Calculated properties

Calculations on an In-on-Ga antisite defect in luzonite-type In0.25Ga0.75N (in equilibrium with the phases into which the crystal would decompose) with r²SCAN with HSE06 band edges yield an energy of formation for net charge 0 with the electron chemical potential at the VBM of 0.16 eV. Calculations on VAgO3 (space group P2_1/m) with DFT (r2SCAN) yield a ratio of bulk to shear moduli (K/G) of 4.37, a speed of sound (longitudinal) of 4.23 km/s, a transverse wave speed cT of 1.77 km/s, an average sound velocity of 2.01 km/s, a characteristic Debye temperature Θ of 243 K and a glass limit of κ_lat of 0.72 W/(m K). With G0W0+BSE, we obtain for Sr2HfO4 (space group Pbam) a n_BSE(589 nm) of 2.054. With DFT-PBEsol, we obtain for Ni-site Al (next to 6 Cu and 6 Ni) in Cu2NiCo (space group P3m1) (12.5% Al) an average DOS within approximately ±0.4 eV of the Fermi level of 0.702 states/eV per atom, a spin polarization near the Fermi level of -32.62 %, a total spin magnetic moment of the cell of 14.73 μB and a largest atomic spin magnetic moment of 1.676 μB.